{"formula": "Pt5GaP", "sg": "P4/mmm", "xc": "r2SCAN+rVV10", "unit cell volume (7 atoms) [Å³]": 104.4, "volume per atom [Å³]": 14.92}
{"formula": "Rb2Cd2OSeS", "sg": "P-1", "xc": "r²SCAN", "unit cell volume [Å³]": 370.1, "number of atoms in the cell": 14}
{"formula": "VAg4Au4", "sg": "I4/mmm", "xc": "r²SCAN", "unit cell volume [Å³]": 310.7, "number of formula units Z": 2, "volume per atom [Å³]": 17.26}
{"formula": "InTe", "sg": "Pnnm", "xc": "PBE", "unit cell volume [Å³]": 269.1, "number of formula units Z": 4, "volume per atom [Å³]": 33.63}
{"formula": "ScGaO3", "sg": "R-3", "xc": "r²SCAN", "unit cell volume (hexagonal axes) [Å³]": 323.8, "number of atoms in the cell": 30}
{"formula": "ZrFe", "sg": "Cmcm", "xc": "r²SCAN", "unit cell volume (8 atoms) [Å³]": 140.2}
{"formula": "Nb3ReS4Se4", "sg": "P3m1", "xc": "rev-vdW-DF2", "unit cell volume (12 atoms) [Å³]": 246.8}
{"formula": "Lu3Si5N9O", "sg": "Pbcm", "xc": "r²SCAN", "unit cell volume (72 atoms) [Å³]": 832.3, "volume per atom [Å³]": 11.56}
{"formula": "Pt2NiCu5", "sg": "C2/m", "xc": "PET-OMat-S (machine-learned potential)", "unit cell volume (Z = 2) [Å³]": 207.2, "volume per atom [Å³]": 12.95}
{"formula": "GaAl5P6", "sg": "C222", "xc": "rev-vdW-DF2", "unit cell volume [Å³]": 498.8, "number of atoms in the cell": 24}
{"formula": "Zr3S5Te", "sg": "P31m", "xc": "PET-MAD-S 1.6+D3(BJ) (machine-learned potential)", "unit cell volume (9 atoms) [Å³]": 219.3}
{"formula": "TaV3B6", "sg": "Amm2", "xc": "r²SCAN", "unit cell volume (20 atoms) [Å³]": 175.4}
{"formula": "Ca2ScBiO6", "sg": "Fm-3m", "xc": "PBEsol", "unit cell volume (Z = 4) [Å³]": 541.6, "volume per atom [Å³]": 13.54}
{"formula": "cubic CsPbCl3", "xc": "PBE", "unit cell volume [Å³]": 189.3, "number of formula units Z": 1, "volume per atom [Å³]": 37.85}
{"formula": "ZnCS3", "sg": "R-3c", "xc": "RPBE", "unit cell volume (hexagonal axes, 30 atoms) [Å³]": 566.2}
{"formula": "CuGaCl4", "sg": "P-42c", "xc": "r2SCAN+U+rVV10", "unit cell volume (Z = 2) [Å³]": 285.2}